First-principles data

In$_3$Os [P4$_2$/mnm]
functional: DFT-HSE06
lowest optical phonon at the zone centre (negative if imaginary): 52.56 cm⁻¹